First-principles data

- cubic CaH2 (calcium dihydride) (Fm-3m): mBEEF unit cell volume 167.7 Å³, number of atoms in the cell 12
- tetragonal TiCoGa5 (P4/nmm): r2SCAN unit cell volume (Z = 2) 211.4 Å³, volume per atom 15.10 Å³